crystal & symmetry & theory & result \\
\hline
Ni$_6$Ge$_2$P & No. 189 & PBEsol & volume of the conventional unit cell 102.1 Å³; number of atoms in the cell 9 \\
NaHTe & R3m & rev-vdW-DF2 & volume of the conventional unit cell (hexagonal axes, 9 atoms) 216.7 Å³; volume per atom 24.08 Å³ \\
Zn$_2$InSb$_2$ & No. 139 & HSE12s & volume of the conventional unit cell 256.3 Å³; number of formula units Z 2 \\
Sc$_2$AgC & No. 166 & MACE-MPA-0 (machine-learned potential) & volume of the conventional unit cell (hexagonal axes, 12 atoms) 206.5 Å³ \\
RuIrGa$_2$ & No. 123 & PBEsol & volume of the conventional unit cell 54.02 Å³; number of formula units Z 1; volume per atom 13.50 Å³ \\
C$_{10}$H$_7$N$_3$ & No. 2 & PET-MAD-S 1.6+D3(BJ) (machine-learned potential) & volume of the conventional unit cell (40 atoms) 412.4 Å³ \\
wurtzite GeSi & - & r2SCAN+rVV10 & volume of the conventional unit cell 84.56 Å³; number of atoms in the cell 4 \\
KSnGeH & P3m1 & HSE06 & volume of the conventional unit cell 101.5 Å³; number of atoms in the cell 4 \\
TiVN & No. 157 & r2SCAN & volume of the conventional unit cell (9 atoms) 100.5 Å³ \\
MgYPd$_5$AsP & No. 99 & mBEEF & volume of the conventional unit cell (Z = 1) 145.0 Å³ \\
AgBO$_2$ & No. 15 & MACE-MPA-0+D3(BJ) (machine-learned potential) & volume of the conventional unit cell 199.0 Å³; number of atoms in the cell 16 \\
SiSn & No. 187 & PET-OMAD-S (machine-learned potential) & volume of the conventional unit cell 107.4 Å³; number of formula units Z 2 \\
Ba$_5$V$_5$O$_{14}$ & No. 164 & PBE+U & volume of the conventional unit cell (Z = 1) 363.4 Å³; volume per atom 15.14 Å³ \\
Ca$_3$PbSe$_4$ & No. 47 & r2SCANh & volume of the conventional unit cell 217.1 Å³; number of atoms in the cell 8; volume per atom 27.14 Å³ \\
hexagonal Rb$_2$MnF$_6$ & - & r2SCAN+U+rVV10 & volume of the conventional unit cell (Z = 2) 279.5 Å³ \\
ScZrRu & No. 12 & r2SCAN & volume of the conventional unit cell (Z = 4) 241.6 Å³ \\
VPtNi & C2/c & PBEsol & volume of the conventional unit cell 151.8 Å³; number of atoms in the cell 12 \\
TaCo & No. 63 & OFR2 & volume of the conventional unit cell (Z = 4) 111.4 Å³; volume per atom 13.93 Å³ \\
Ba2ZrTiO6 & P4/mmm & PBE & volume of the conventional unit cell 142.5 Å³; number of formula units Z 1 \\
CsKSnClF$_3$ & No. 62 & r2SCAN+rVV10 & volume of the conventional unit cell 626.6 Å³; number of formula units Z 4 \\
TaBr$_4$F & No. 87 & r2SCAN+rVV10 & volume of the conventional unit cell 337.1 Å³; number of atoms in the cell 12 \\
CuAlSiSe$_4$ & No. 82 & r2SCAN+rVV10 & volume of the conventional unit cell 319.3 Å³; number of atoms in the cell 14 \\
SrNbP$_2$O$_8$ & No. 12 & HSE06 & volume of the conventional unit cell 330.9 Å³; number of atoms in the cell 24; volume per atom 13.79 Å³ \\
Ca$_3$Cd$_3$Ga$_8$ & No. 71 & r2SCAN & volume of the conventional unit cell 576.0 Å³; number of formula units Z 2 \\